According to r2SCAN, Cu3LiRb2F12 in R-3m has a max. atomic-sphere spin moment ms of 1.17 μB.

According to r2SCAN, Sn2TiSc3C2 in P3m1 has a Sc 3d electron count per atom (filled states) of 1.8, a Ti 3d electron count per atom (filled states) of 2.8, a centre of gravity of the occupied Ti 3d states with respect to the Fermi energy of -2.26 eV, a Sn 5s electron count per atom (filled states) of 1.5, a centre of gravity of the occupied Sn 5s states with respect to the Fermi energy of -7.24 eV and a Sn 5p electron count per atom (filled states) of 2.9.

At the r2SCAN level, Al5Ba6N in R-3c shows an unscreened plasma frequency of 0.91 eV, an rms Fermi velocity ⟨v_F²⟩^(1/2) of 1.52 ×10⁵ m/s, a bulk resistivity × electron mean free path of 98.3 ×10⁻¹⁶ Ω m², a smallest intraband plasma frequency of 0.76 eV, a Drude plasma energy (maximum over directions) of 1.16 eV and a ρλ product along the best axis of 64.4 ×10⁻¹⁶ Ω m².

At the r2SCAN+rVV10 level, Fm-3m Au(100) on I41/a BaWO4(001) (remark: this method failed a lab check: work of separation) shows an interface separation energy of 0.53 J m⁻².

According to r2SCAN+rVV10 and r2SCAN, C6H12MgO14P2 in P-1 has an αh of 6.87 and an effective longitudinal optical phonon frequency of 82 meV.

At the HSE06 level, Y4S4TeSe in C2/m shows a mean bond length at the Se site for 4-fold coordination of 2.927 Å and a mean bond length at the Te site for 4-fold coordination of 3.012 Å.

According to r2SCAN, AlNiPt2 in Cmmm has a L* of 81, a CIE 1976 a* coordinate of -1, a CIE b* of 4 and a C*ab of 4.

According to r2SCAN, ScBi2AgS5 in Cmc21 has an elastic tensor component C11 of 87.2 GPa, an elastic tensor component C12 of 16.8 GPa, an elastic tensor component C13 of 28.1 GPa, an elastic tensor component C22 of 59.3 GPa, an elastic tensor component C23 of 35.4 GPa and an elastic tensor component C33 of 37.4 GPa.

At the r2SCAN with HSE06 band edges level, the point defect Na_i in diamond-cubic Ge (at the chemical potential limit most favorable to the defect) shows a formation energy with the Fermi level at midgap of 1.48 eV.

At the r2SCAN level, In6YLa in P-6m2 shows a zz component of the La electric-field-gradient tensor in its principal axis system of 1.69 ×10²¹ V/m², an electric field gradient asymmetry η at the lanthanum nucleus of 0.00, an abs(CQ) for La of 8.44 MHz and a frequency of the uppermost La NQR line of 1.81 MHz.

At the r2SCAN level, MgNa2SiSe4 in I-42m (remark: without LO-TO splitting) shows a highest optical phonon frequency at Γ of 420 cm⁻¹.

According to r2SCAN, U4Ru7Ge6 in Im-3m has a formation energy of -0.58 eV/atom.

According to r2SCAN, LaCo2P2 in P4/nmm has a mean Bader charge on lanthanum atoms of 1.53 e, a mean Bader charge on cobalt atoms of 0.00 e and a mean Bader charge on phosphorus atoms of -0.77 e.

At the r2SCAN level, BiY in Pm-3m (same cell size and shape as ScBi) shows a density of states within about 0.2 eV of the Fermi energy of 0.875 states/eV per atom.

According to r2SCAN+rVV10, C2H4Cl2HgN4 in P21/c has a mean Bader charge on mercury atoms of 0.91 e, a mean Bader charge on carbon atoms of 0.53 e, a mean Bader charge on nitrogen atoms of -0.46 e, a mean Bader charge on hydrogen atoms of 0.21 e and a mean Bader charge on chlorine atoms of -0.48 e.

At the rev-vdW-DF2 level, the point defect Pb_Al (site 3 of 4) in ZrHf2Al4C6 in R3m (1-in-16 replacement) (remark: doubtful: it includes the strain energy of another functional's geometry) shows an energy of substitution of 4.25 eV.